Calculated properties

Calculations on monoclinic ordered BeSnAs1.5P0.5 [#5] with r²SCAN yield an electrons per atom (filled shells, Sn 5s) of 1.3, a band centre from the valence band top (filled shells, Sn 5s) of -7.90 eV, an electrons per atom (filled shells, Sn 5p) of 2.2, an electrons per atom (filled shells, As 4s) of 1.4, a band centre from the valence band top (filled shells, As 4s) of -11.00 eV and an electrons per atom (filled shells, As 4p) of 3.6. With r2SCAN+rVV10, we obtain for monoclinic B3O8Tc [#4] a volume of 12 Å³ per atom. Calculations on LiOH [Ama2] with PBEsol+D3(BJ) yield a theoretical band gap of 4.4 eV. Calculations on orthorhombic Au2GeMgSr [#44] with r²SCAN yield a states at Fermi level with spin-orbit coupling of 0.45 per eV per atom. With r²SCAN, we obtain for Sr3PtP4 [Immm] a states at the Fermi level of 0.18 per eV per atom. With r2SCAN + SOC, we obtain for monoclinic CoFeS4 [#10] a spin magnetisation of 0.14 T. Calculations on the neutral v_N defect in orthorhombic N2Sc2Zr [#71] (N-rich growth conditions) with r²SCAN yield a formation energy of 4.7 eV. With N12, we obtain for NbW6Mo [P4/mmm] a density of states within about 0.4 eV of the Fermi level of 0.441 states/eV per atom. Calculations on trigonal Ce2Li6N6U [#162] with r²SCAN yield a sizes of spin moments (with spin-orbit coupling, Ce) of 0.47 μB and a sizes of spin moments (with spin-orbit coupling, U) of 0.83 μB. Calculations on trigonal Al2Ni2Se5 [#164] with HSE06 yield a theoretical layer band gap of 1.87 eV. With r2SCAN+rVV10, we obtain for triclinic C28H22N4O2 [#2] an energy above hull of 229 meV/atom, a cohesive energy of 5.24 eV/atom and a density of 1.40 g/cm³. With r²SCAN, we obtain for Lu2(SO4)3 [R-3c] (remark: without LO-TO splitting) a highest zone-center phonon frequency of 1272 cm⁻¹.